Formula & Symmetry & Theory & Result \\
\hline
cubic PdBe$_4$Cd & F-43m, cubic & r2SCAN meta-GGA & magnetic moment 0.00 μB/formula unit \\
orthorhombic BaNi$_5$Sn$_2$ & Immm, orthorhombic & r2SCAN meta-GGA & net magnetic moment 0.30 μB per formula unit \\
rhombohedral InAl$_3$N$_4$ & R3m, rhombohedral & r2SCAN meta-GGA & net moment 0.00 μB/formula unit \\
tetragonal SrScGe & I4/mmm, tetragonal & DFT (PBE) & magnetic moment 0.00 μB per formula unit \\